DFT results

Crystal, Space group, Functional, Result
tetragonal YPdSn3, I4mm, r2SCAN, N(EF) with SOC 0.27 per eV per atom
CrNi5, Cmmm, r2SCAN, magnetisation μ0M 0.91 T; P(EF) 11 %
triclinic C10H7BrN2O2, P-1, r2SCAN + SOC, magnitude of the valence-band spin splitting 0.00 meV; VB spin-splitting coefficient α 0.00 eV Å; magnitude of the conduction-band spin splitting 0.00 meV; spin-splitting coefficient αCB 0.00 eV Å
cubic Ti3Zn3O, Fd-3m, r2SCAN, EFG Vzz (Ti) -0.95 ×10²¹ V/m²; (Vxx − Vyy)/Vzz at the Ti site 0.58; modulus of the titanium nuclear quadrupole coupling e²Qq/h 5.69 MHz; maximum titanium nuclear quadrupole resonance (NQR) frequency 1.18 MHz; EFG Vzz (O) 0.05 ×10²¹ V/m²; (Vxx − Vyy)/Vzz at the O site 0.00